Simulation summary

crystal & space group & theory & result \\
\hline
Mg$_{4}$TaN$_{4}$ & P$\bar{1}$ & r2SCAN & unit cell volume 425.9 Å³; number of formula units Z 4 \\
Ba$_{2}$AgSb & Fm$\bar{3}$m & PBE+D3(BJ) & unit cell volume 559.2 Å³; number of atoms in the cell 16 \\
KSc$_{2}$InS$_{4}$ & R$\bar{3}$m & r2SCAN+rVV10 & unit cell volume (hexagonal axes) 539.8 Å³; number of formula units Z 3; volume per atom 22.49 Å³ \\
MoWP2As2 & No. 8 & r2SCAN & unit cell volume 191.2 Å³; number of formula units Z 2 \\